Calculated properties

Formula; Symmetry; Theory; Result
Cs2TaI6; Fm-3m; HSE06; size of the largest magnetic moment inside any tantalum atomic sphere 0.69 Bohr magnetons
Co2(PO4)Cl; C2/c; HSE06; size of the largest magnetic moment inside any cobalt atomic sphere 2.62 Bohr magnetons